DFT results

compound  space group  system  functional  result
Ca2N  R-3m  -  isotropic Eliashberg theory in r²SCAN  isotropic Eliashberg Tc (r2SCAN, SOC-corrected where applicable) 0.0 K
Be₃NiMoTa  R3m  spin-orbit: if heavy  Eliashberg theory (on r²SCAN's linear response, with PBEsol's spin-orbit correction)  isotropic Eliashberg Tc (r2SCAN, SOC-corrected where applicable) 0.1 K; anisotropic Eliashberg Tc (r2SCAN, with any spin-orbit correction) 0.2 K; total EPC strength 0.35; logarithmic average phonon frequency ω_log 23.6 meV; Sommerfeld constant from r2SCAN with any spin-orbit coupling correction included 10.70 mJ/(mol K²); clean-limit London penetration depth (r2SCAN, with any spin-orbit correction) 65 nm